CaFe2O4 (Pnma): theory against experiment

Density
- calculated, r²SCAN: 4.84 g/cm³
- calculated, r2SCAN+U+rVV10: 4.84 g/cm³
- calculated, r2SCAN+U: 4.8 g/cm³
- measured: 4.81 g/cm³
- measured: 4.68 g/cm³

Heat capacity at 300 K
- calculated, hybrid HSE06, quasi-harmonic to first order, at constant pressure, with the electrons' part, if any: 141.4 J/(K mol CaFe2O4)
- measured: 150.2 J/(mol K) (heat capacity, 298 K)
- measured: 153.6 J/(mol K) (heat capacity, 298 K)

Formation energy
- calculated, PBE+U: -2.212 eV/atom
- calculated, r2SCAN+U: -2.192 eV/atom
- calculated, r2SCAN+U+rVV10: -2.21 eV/atom
- calculated, r²SCAN: -2.141 eV/atom
- measured: -363.37 kcal/mol, or -2.251 eV/atom (formation enthalpy, 298 K)